Computed values

PBEsol gives hexagonal AgHfIn [P6_3/mmc] an ab-plane ρ × λ of 23.70 10⁻¹⁶ Ω m², a (ρλ)_c of 5.104 10⁻¹⁶ Ω m², a Poisson's ratio (Hill) of 0.299, a polycrystalline longitudinal elastic wave velocity v_l of 4.050 km/s, a polycrystalline transverse sound velocity of 2.168 km/s and a Debye temperature Θ_D from the average sound velocity of 267.7 K. r²SCAN gives tetragonal Hf2MoZr [P4/mmm] (fixed ZrTi2Mo cell) an ab-plane ρ × λ of 4.872 10⁻¹⁶ Ω m² and a (ρλ)_c of 9.355 10⁻¹⁶ Ω m².